Computed values

## Sr<sub>6</sub>Te<sub>5</sub> [C2/m]
r²SCAN+rVV10 results
elastic constant (C11): 56.5 GPa
elastic constant (C12): 15.8 GPa
elastic constant (C13): 21.1 GPa
elastic constant (C22): 55.7 GPa
elastic constant (C23): 20.8 GPa
elastic constant (C33): 50.7 GPa

## Zr<sub>3</sub>NiIr<sub>2</sub>In<sub>2</sub>Al [Amm2]
r2SCAN results
elastic constant (C11): 158 GPa
elastic constant (C12): 128 GPa
elastic constant (C13): 140 GPa
elastic constant (C22): 251 GPa
elastic constant (C23): 96.3 GPa
elastic constant (C33): 248 GPa

## La<sub>5</sub>PtIn<sub>2</sub> [Pbam]
r2SCAN results
elastic constant (C11): 39.8 GPa
elastic constant (C12): 40.4 GPa
elastic constant (C13): 39.6 GPa
elastic constant (C22): 67.0 GPa
elastic constant (C23): 40.5 GPa
elastic constant (C33): 78.4 GPa

## LaY<sub>3</sub>Mo<sub>4</sub>O<sub>14</sub> [P-1]
r²SCAN+U results
elastic constant (C11): 310 GPa
elastic constant (C12): 131 GPa
elastic constant (C13): 131 GPa
elastic constant (C22): 329 GPa
elastic constant (C23): 129 GPa
elastic constant (C33): 307 GPa

## TlVO<sub>2</sub>(SO<sub>4</sub>)·3H<sub>2</sub>O [P2<sub>1</sub>]
r2SCAN results
elastic constant (C44): 12.8 GPa
elastic constant (C55): 16.5 GPa
elastic constant (C66): 15.4 GPa
elastic constant (C15): -4.8 GPa
elastic constant (C25): -3.1 GPa
elastic constant (C35): 3.6 GPa

## Na<sub>3</sub>H<sub>5</sub>Se<sub>4</sub>O<sub>16</sub> [P-1]
r2SCAN results
elastic constant (C45): 1.2 GPa
elastic constant (C46): 1.9 GPa
elastic constant (C56): 2.4 GPa

## Y3PdSn3 [C2/m]
r2SCAN results
elastic constant (C11): 145 GPa
elastic constant (C12): 50.9 GPa
elastic constant (C13): 36.1 GPa
elastic constant (C22): 125 GPa
elastic constant (C23): 68.5 GPa
elastic constant (C33): 130 GPa

## NaZnHP<sub>2</sub>O<sub>7</sub> [P-1]
r2SCAN results
elastic constant (C24): 2.2 GPa
elastic constant (C25): 5.2 GPa
elastic constant (C26): -4.6 GPa
elastic constant (C34): -6.8 GPa
elastic constant (C35): 6.6 GPa
elastic constant (C36): 0.5 GPa

## GeV4S8 [F-43m]
r²SCAN+U and PBEsol+U results
elastic constant (C44): 45.5 GPa
elastic constant (C55): 44.8 GPa
elastic constant (C66): 51.2 GPa
elastic constant (C15): -1.2 GPa
elastic constant (C25): 0.9 GPa
elastic constant (C35): -1.2 GPa

## Cu<sub>2</sub>ZrTeS<sub>2</sub> [C2/m]
r2SCAN results
elastic constant (C11): 88.9 GPa
elastic constant (C12): 35.1 GPa
elastic constant (C13): 30.3 GPa
elastic constant (C22): 108 GPa
elastic constant (C23): 29.0 GPa
elastic constant (C33): 50.9 GPa

## Nb<sub>3</sub>TeI<sub>7</sub> [P6<sub>3</sub>mc]
r²SCAN+rVV10 results
elastic constant (C11): 88.9 GPa
elastic constant (C12): 23.0 GPa
elastic constant (C13): 7.1 GPa
elastic constant (C33): 34.0 GPa
elastic constant (C44): 8.2 GPa

## Na<sub>3</sub>LiWO<sub>5</sub> [P-1]
r2SCAN results
elastic constant (C45): -1.3 GPa
elastic constant (C46): -3.2 GPa
elastic constant (C56): 4.1 GPa